potassium protactinium tin sulfide (K₃PaSn₂S₆) (C2/m, no. 12) by r²SCAN + spin-orbit coupling -> spin splitting of the valence band 0.00 meV, spin-splitting parameter α of the valence band 0.00 eV Å, CB spin splitting 0.00 meV, spin-splitting coefficient αCB 0.00 eV Å
strontium thulium silver selenide (SrTmAgSe₃) (P2₁/m, no. 11) by r²SCAN+rVV10 -> silver electric field gradient (Vzz) 3.36 ×10²¹ V/m², EFG asymmetry parameter η at the Ag site 0.03, strontium electric field gradient (Vzz) -1.81 ×10²¹ V/m², EFG asymmetry parameter η at the Sr site 0.91, magnitude of the Sr quadrupole coupling constant 13.3 MHz, highest nuclear quadrupole resonance frequency of strontium 2.07 MHz
gallium vanadium oxide (GaVO₄) (Cmcm, no. 63), (112) face, 2 O termination above O, from the bulk band edges by HSE -> VBM depth below vacuum 9.16 eV
Zr2ReTe6 (C2/m) by r²SCAN+rVV10 (remark: doubtful) -> spin polarization around the Fermi energy -44.38 %, maximum spin magnetic moment on a single atom 1.445 μ_B